Simulation summary

Task: estimate the r²SCAN result for montebrasite (LiAlPO5H).
Answer: G-modulus 82 GPa and elastic modulus (E) 199 GPa

Q: What does r²SCAN give for Cu2MnTe2 (F-43m)?
A: The G-modulus is 22.2 GPa, the elastic modulus (E) is 59.6 GPa, the Poisson's ratio (μ) is 0.34, the crystallographic density Dx is 6.66 g/cm^3, the bulk modulus is 63.8 GPa and the universal elastic anisotropy (AU) is 2.4.

Task: estimate the r²SCAN result for tetragonal Ga8Au4SrSi (P4mm).
Answer: G-modulus 22.1 GPa, elastic modulus (E) 60.8 GPa, Poisson's ratio (μ) 0.38, crystallographic density Dx 8.92 g/cm^3, bulk modulus 83.3 GPa and universal elastic anisotropy (AU) 0.55

Q: What does r2SCAN+rVV10 give for Ba2InSe4 (P21/m)?
A: The G-modulus is 18.3 GPa, the elastic modulus (E) is 47.0 GPa, the Poisson's ratio (μ) is 0.28, the crystallographic density Dx is 5.38 g/cm^3, the bulk modulus is 35.3 GPa and the universal elastic anisotropy (AU) is 0.63.